Simulation summary

We ran DFT (r2SCAN) on 155Gd Mössbauer spectroscopy of GdRb3Si2O7 (#194) and found that its gadolinium isomer shift δ_IS (rel. to source in SmPd3 matrix) is 0.54 mm/s, its Mössbauer quadrupole coupling of gadolinium is 0.18 mm/s, its principal EFG component V_zz at the Gd site is 0.41 ×10²¹ V/m² and its Gd quadrupolar asymmetry parameter η_Q is 0.00.

We ran DFT (r2SCAN) on 155Gd Mössbauer spectroscopy of Zn2Gd (#74) and found that its gadolinium isomer shift δ_IS (rel. to source in SmPd3 matrix) is 0.38 mm/s, its Mössbauer quadrupole coupling of gadolinium is -2.46 mm/s, its principal EFG component V_zz at the Gd site is -5.59 ×10²¹ V/m² and its Gd quadrupolar asymmetry parameter η_Q is 0.48.

When 155Gd Mössbauer spectroscopy of Sn2Gd (#63) is calculated with DFT (r2SCAN), the gadolinium isomer shift δ_IS (rel. to source in SmPd3 matrix) is 0.58 mm/s, the Mössbauer quadrupole coupling of gadolinium is -0.79 mm/s, the principal EFG component V_zz at the Gd site is -1.80 ×10²¹ V/m² and the Gd quadrupolar asymmetry parameter η_Q is 0.21.

When 155Gd Mössbauer spectroscopy of FeNiGdBaO5 (#99) is calculated with DFT (r2SCAN), the gadolinium isomer shift δ_IS (rel. to source in SmPd3 matrix) is 0.55 mm/s, the Mössbauer quadrupole coupling of gadolinium is -0.75 mm/s, the principal EFG component V_zz at the Gd site is -1.70 ×10²¹ V/m² and the Gd quadrupolar asymmetry parameter η_Q is 0.03.

When 155Gd Mössbauer spectroscopy of Gd2C3N6 (#167) is calculated with DFT (r2SCAN), the gadolinium isomer shift δ_IS (rel. to source in SmPd3 matrix) is 0.49 mm/s, the Mössbauer quadrupole coupling of gadolinium is -0.30 mm/s, the principal EFG component V_zz at the Gd site is -0.69 ×10²¹ V/m² and the Gd quadrupolar asymmetry parameter η_Q is 0.00.

We ran DFT (r2SCAN) on 155Gd Mössbauer spectroscopy of ScGdGe (#139) and found that its gadolinium isomer shift δ_IS (rel. to source in SmPd3 matrix) is 0.45 mm/s, its Mössbauer quadrupole coupling of gadolinium is -2.01 mm/s, its principal EFG component V_zz at the Gd site is -4.56 ×10²¹ V/m² and its Gd quadrupolar asymmetry parameter η_Q is 0.00.

When the 155Gd Mössbauer spectrum of GdSeF (P4/nmm) is calculated with DFT (r2SCAN), the gadolinium isomer shift δ_IS (rel. to source in SmPd3 matrix) is 0.62 mm/s, the Mössbauer quadrupole coupling of gadolinium is 2.76 mm/s, the principal EFG component V_zz at the Gd site is 6.27 ×10²¹ V/m² and the Gd quadrupolar asymmetry parameter η_Q is 0.00.